Cu5 P2 Sr1 (Immm, #71) / r2SCAN meta-GGA / ρλ product along the least favorable axis: 16.9 ×10⁻¹⁶ Ω m²